First-principles data

Within HSE06+D3, triclinic zirconium palladium sulfide (Zr2PdS6) [P-1] (fixed Ti2PdS6 cell) is found to have an electron effective mass of 0.53 m0. Measurements on Li2EuGeS4 (I-42m) find a band gap of 2.54 eV (tetragonal). tetragonal Li2EuGeS4 [I-42m] was studied in r2SCANh, where its computed VBM–CBM gap equals 1.4 eV.